Computed values

SnPt5Sb in No. 123 by DFT (r2SCAN) → total DOS at the Fermi energy calculated with SOC 0.45 per eV per atom
MoW4V4 in No. 139 by DFT (r2SCAN) → ħω_p (intraband, unscreened) 6.22 eV, lowest principal unscreened plasma frequency 5.91 eV, lowest bulk plasmon energy 16.02 eV, plasmonic figure of merit −ε′/ε″ at 633 nm 0.09, opaque-surface solar absorptance α_sol 35 %, visible light transmittance of a 10 nm film 18 %
Mo2FeTlO8 in No. 62, (101) facet by r2SCAN+U → E_surf 0.23 J m-2
Cu5Ba2F14 in No. 15 by DFT (r2SCAN) → pressure coefficient of the highest-frequency mode 8.4 cm-1/GPa, mode Grüneisen parameter γ(ω_max) 0.92, minimum of −∂ln ω_i/∂ln V over modes with ω_i ≥ 50 cm-1 0.28, K_0 60 GPa
Co2KAs2 in No. 139 by r2SCAN+rVV10, from the Fermi surface → mean free-carrier plasma frequency ω_pl 3.19 eV
Ca2RuPt3Ge4 in P-4m2 by DFT (r2SCAN) → absorption cross section per particle volume (C_abs/V) for a small sphere immersed in water, 400 to 700 nm 22 μm²/μm³, absorption cross section per particle volume (C_abs/V) for a small sphere immersed in water, 700 to 1350 nm 5.0 μm²/μm³
Rb2K3PuO6 in C2/m by r2SCAN+U → saturation magnetisation μ_0M_s 0.051 T
K2LuInO4 in P2/m by DFT (PBEsol) → G_H 53.55 GPa, Hill Young's modulus E_H 134.9 GPa, Poisson's ratio ν_H in the Hill approximation 0.260, polycrystalline P-wave velocity 5.204 km s⁻¹, transverse sound velocity v_t of the polycrystalline aggregate 2.964 km s⁻¹